DFT results

| compound | space group | method | remark | result |
|---|---|---|---|---|
| spinel MgGa2O4 | Fd-3m | PET-OMAD-S (machine-learned potential) | - | cell volume 585.5 Å³; number of formula units Z 8 |
| SrMoSiO5 | C2/c | r²SCAN+U | - | cell volume (32 atoms) 410.9 Å³ |
| sodium bismuth ruthenium oxide (NaBiRu₂O₆) | P4/mmm, No. 123 | DFT-r2SCAN | - | cell volume 118.7 Å³; number of atoms in the cell 10 |
| Al2ZrO5 | Cmcm | DFT-r2SCAN | - | cell volume (Z = 4) 356.8 Å³; volume per atom 11.15 Å³ |
| lithium lead gallium fluoride (LiPbGaF₆) | P312, No. 149 | DFT-r2SCAN | - | cell volume (9 atoms) 121.5 Å³ |
| HfMn₂Ga₅ intermetallic | I4/mmm, No. 139 | DFT-r2SCAN | - | cell volume (Z = 2) 244.3 Å³; volume per atom 15.27 Å³ |
| lithium silver chloride (LiAg₅Cl₈) | I4̄, No. 82 | DFT-r2SCAN | - | cell volume (28 atoms) 619.1 Å³ |
| Pt₂NiTi₃ intermetallic | R3m, No. 160 | DFT-PBEsol | - | cell volume (hexagonal axes) 313.0 Å³; number of atoms in the cell 18 |
| MnCu2Zn | P4/mmm | DFT-PBEsol | - | cell volume 48.53 Å³; number of formula units Z 1 |
| Cu₃O₁₄Pb₃Sb₂W | P321, No. 150 | DFT-PBE | - | cell volume (Z = 1) 358.6 Å³ |
| barium manganese germanide (BaMnGe) | P4/nmm, No. 129 | r²SCAN+rVV10 | - | cell volume 157.3 Å³; number of atoms in the cell 6; volume per atom 26.21 Å³ |
| Ba₂OS₃Sn | Immm, No. 71 | DFT-r2SCAN | - | cell volume 340.5 Å³; number of formula units Z 2; volume per atom 24.32 Å³ |
| calcium vanadium oxide (Ca₂VO₃) | P3̄m1, No. 164 | DFT-HSE06 | not the ground state | cell volume (6 atoms) 74.01 Å³; volume per atom 12.33 Å³ |
| barium scandium telluride (Ba₂Sc₂Te₅) | Cmc2₁, No. 36 | DFT-r2SCAN | - | cell volume 1301 Å³; number of atoms in the cell 36 |
| Co₂NiCu intermetallic | I4/mmm, No. 139 | EAM (force field) | - | cell volume (8 atoms) 89.83 Å³ |
| Mg2AlGa3Te8 | C2 | DFT-r2SCAN | - | cell volume 916.2 Å³; number of formula units Z 2 |
| Ba₂O₆SbTa | C2/m, No. 12 | DFT-PBEsol | - | cell volume 301.8 Å³; number of formula units Z 2 |
| lanthanum nickel germanide (LaNi₂Ge₂) | I4/mmm, No. 139 | DFT-PBEsol | - | cell volume (10 atoms) 168.8 Å³ |
| CoNi2 | Pnma | DFT-r2SCAN | - | cell volume (Z = 4) 127.0 Å³ |
| Ni₄PSi₂ | Pnma, No. 62 | DFT-PBE | - | cell volume (28 atoms) 323.1 Å³ |
| Ge2N3H | Cmc21 | DFT-HSE06 | - | cell volume 280.1 Å³; number of atoms in the cell 24 |
| hafnium zirconium sulfide (HfZr₂S₆) | C2/m, No. 12 | r²SCAN+D3(BJ) | - | cell volume 407.0 Å³; number of formula units Z 2; volume per atom 22.61 Å³ |
| sodium vanadium arsenide (NaVAs) | P4/nmm, No. 129 | DFT-r2SCAN | - | cell volume (6 atoms) 115.8 Å³; volume per atom 19.30 Å³ |
| potassium lithium niobium oxide (KLiNb₂O₆) | R32, No. 155 | SevenNet-l3i5 (machine-learned potential) | - | cell volume (hexagonal axes, 30 atoms) 376.7 Å³ |
| sodium lanthanum sulfide (NaLaS₂) | R3̄m, No. 166 | DFT-PBEsol | - | cell volume (hexagonal axes) 297.4 Å³; number of formula units Z 3; volume per atom 24.78 Å³ |
| BaAlSn | P-6m2 | DFT-r2SCAN | - | cell volume (Z = 2) 195.6 Å³ |
| radium strontium calcium bromide (Ra₂SrCaBr₈) | C2/m, No. 12 | PET-MAD-S 1.6 (machine-learned potential) | - | cell volume 876.5 Å³; number of formula units Z 2 |
| FOV | C2, No. 5 | r²SCAN+U | - | cell volume (48 atoms) 527.5 Å³ |
| nickel hafnium sulfide (NiHf₂S₄) | Cm, No. 8 | r²SCAN+rVV10 | - | cell volume 261.4 Å³; number of formula units Z 2; volume per atom 18.67 Å³ |
| cadmium ruthenium fluoride (CdRuF₆) | R3̄, No. 148 | DFT-r2SCAN | doubtful: two programs disagree under PBEsol | cell volume (hexagonal axes, 24 atoms) 333.9 Å³ |
| ClGaSe | P6₃mc, No. 186 | HSE06+D3 | - | cell volume 151.1 Å³; number of formula units Z 2 |
| GeSi | P4̄m2, No. 115 | DFT-PBEsol | - | cell volume 171.6 Å³; number of formula units Z 4 |